Within DFT-r2SCAN, orthorhombic HfNb3C4 (space group Cmmm) is found to have a cell volume of 184.5 Å³ and a number of formula units Z of 2.
triclinic NaGdCuGe24Si32P5 (space group P1) was studied in DFT-r2SCAN, where its cell volume V equals 1343 Å³ and its number of atoms in the cell equals 64.